1. F2Xe (space group I4/mmm, no. 139): HSE06+D3(BJ) theoretical band gap 4.40 eV
2. Al2Se3 (space group Cc, no. 9): GW (G0W0@r2SCAN) theoretical band gap 3.55 eV; vs lab value: band gap 3.1 eV (α, monoclinic)
3. O2Ti (space group P42/n, no. 86): HSE06 hybrid DFT theoretical band gap 5.09 eV; vs lab value: O2Ti (phase not stated): band gap 3.0 eV (298 K)
4. BaCuLiO2 (space group P-4m2, no. 115), 2 + 2 superlattice: HSE06 hybrid DFT theoretical band gap 3.40 eV